r2SCAN predicts that Bi11CmO12(SO3)6 [P1] has a volume of the conventional unit cell (48 atoms) of 677.3 Å³ and a volume per atom of 14.11 Å³.